Calculated properties

Calculations on LaCd2SnGe (I4mm) (on the lattice of LaAg2SnGe) with PBEsol yield an out-of-plane (c-axis) ρλ product of 8.556 10⁻¹⁶ Ω m².
With PBEsol, we obtain for rhombohedral Cu5In (R32) an out-of-plane (c-axis) ρλ product of 7.446 10⁻¹⁶ Ω m².